Calculated properties

When MgPdO$_{2}$ (No. 166) is calculated with MACE-MPA-0 (machine-learned potential), the unit cell volume (hexagonal axes) is 130.0 Å³ and the number of atoms in the cell is 12. We ran hybrid DFT (HSE06) on Mg6Tl2N (Fm-3m) and found that its volume of the conventional unit cell is 700.9 Å³, its number of atoms in the cell is 36 and its volume per atom is 19.47 Å³. We ran OFR2 on In3O4I (P4/mmm) and found that its unit cell volume (8 atoms) is 132.6 Å³. We ran DFT (r2SCAN) on MgGeF$_{6}$ (No. 148) and found that its volume of the unit cell (hexagonal axes) is 284.9 Å³ and its number of atoms in the cell is 24.